Computed values

Task: estimate the r2SCAN result for Ag8Zn4Ga [C2/m].
Answer: unit cell volume (26 atoms) 420.4 Å³

Q: What does PBE give for CSi5 [P3m1]?
A: The unit cell volume is 101.8 Å³ and the number of formula units Z is 1.

Q: What does r2SCAN+rVV10 give for Co3In2P4 [No. 11]?
A: The unit cell volume is 1122 Å³ and the number of formula units Z is 8.

Task: estimate the r2SCAN result for Ca3SnSe4 [No. 123].
Answer: unit cell volume 213.2 Å³ and number of atoms in the cell 8

Q: What does HISS give for Sc3Ru2Ga [P4/mmm]?
A: The unit cell volume (Z = 1) is 102.1 Å³.

Task: estimate the r2SCAN+rVV10 result for Sn(SeO4)F2 [P4/n].
Answer: unit cell volume (16 atoms) 278.6 Å³

Task: estimate the r2SCAN+U result for Sr2MnMoO6 [R-3].
Answer: unit cell volume (hexagonal axes, Z = 3) 385.5 Å³ and volume per atom 12.85 Å³

Q: What does r2SCAN give for PbS [No. 12]?
A: The unit cell volume is 1594 Å³ and the number of formula units Z is 28.

Task: estimate the r2SCAN result for Ta3Cr2Be12C10 [No. 123].
Answer: unit cell volume (27 atoms) 218.7 Å³

Task: estimate the r2SCAN result for HfCoRuGa [F-43m].
Answer: unit cell volume 228.0 Å³ and number of formula units Z 4

Q: What does HSE06 give for Sr2PdAl3 [No. 187]?
A: The unit cell volume is 158.4 Å³ and the number of atoms in the cell is 6.

Task: estimate the PBEsol result for Mn3Fe [No. 194].
Answer: unit cell volume (Z = 2) 81.38 Å³

Task: estimate the r2SCAN result for WFe3Al2 [No. 123].
Answer: unit cell volume 76.92 Å³ and number of atoms in the cell 6

Q: What does r2SCAN+D3(BJ) give for Hf2ZrS4Se2 [No. 8]?
A: The unit cell volume (Z = 2) is 422.5 Å³.

Q: What does PBEsol give for CsTaSBr4 [No. 5]?
A: The unit cell volume (14 atoms) is 449.3 Å³.

Task: estimate the PBEsol result for CoVO4 [No. 65].
Answer: unit cell volume 107.8 Å³ and number of atoms in the cell 12

Q: What does r2SCAN+rVV10 give for Y2S3 [Fddd]?
A: The unit cell volume (80 atoms) is 2055 Å³.

Q: What does PET-OMat-S (machine-learned potential) give for spinel Sn3N4 [No. 227]?
A: The unit cell volume (56 atoms) is 763.2 Å³.

Q: What does r2SCAN+rVV10 give for ZrCl4 [No. 12]?
A: The unit cell volume is 514.6 Å³ and the number of formula units Z is 4.

Task: estimate the LDA result for rock-salt YP.
Answer: unit cell volume (Z = 4) 171.7 Å³

Task: estimate the r2SCAN+rVV10 result for KLi6BiO6 [R-3m].
Answer: unit cell volume (hexagonal axes, Z = 3) 445.3 Å³

Q: What does r2SCAN give for LiAlGe [No. 129]?
A: The unit cell volume is 109.4 Å³, the number of atoms in the cell is 6 and the volume per atom is 18.23 Å³.

Task: estimate the AM05 result for NbWCN [No. 38].
Answer: unit cell volume 168.2 Å³, number of atoms in the cell 16 and volume per atom 10.51 Å³

Task: estimate the r2SCAN result for CaVAsO6 [No. 163].
Answer: unit cell volume (Z = 2) 210.1 Å³

Q: What does r2SCAN+rVV10 give for antiperovskite La3AlC?
A: The unit cell volume is 140.6 Å³ and the number of atoms in the cell is 5.

Q: What does r2SCAN give for Lu2MoO5 [No. 12]?
A: The unit cell volume (64 atoms) is 809.6 Å³.

Task: estimate the PBEsol result for SiGe [No. 186].
Answer: unit cell volume 169.8 Å³, number of formula units Z 4 and volume per atom 21.22 Å³

Q: What does SevenNet-0 (machine-learned potential) give for NbSiC2 [No. 156]?
A: The unit cell volume is 147.1 Å³, the number of atoms in the cell is 12 and the volume per atom is 12.26 Å³.

Q: What does r2SCAN+rVV10 give for BeTe [No. 164]?
A: The unit cell volume (Z = 2) is 94.88 Å³.

Q: What does r2SCAN give for Cr47MnC48 [No. 189]?
A: The unit cell volume (96 atoms) is 784.3 Å³.

Q: What does PET-MAD-S 1.6 (machine-learned potential) give for MgAl3B8 [No. 47]?
A: The unit cell volume (12 atoms) is 102.7 Å³.

Q: What does r2SCAN+rVV10 give for La3GaSe2 [Immm]?
A: The unit cell volume is 350.0 Å³ and the number of atoms in the cell is 12.